Calculated properties

DFT (r2SCAN) predicts that HfZr₂TiCu₂ [P4mm, tetragonal] has a shear modulus G of 51.0 GPa, a Young's modulus E of 134 GPa, a Poisson's ratio (μ) of 0.31, a mass per unit volume of 8.22 g/cm³, an incompressibility K of 121 GPa and an A^U of 0.39.

DFT (r2SCAN) gives YCo [Cmcm] (-2% uniaxial strain along [100]) an atomic volume of 20.0 A^3/atom.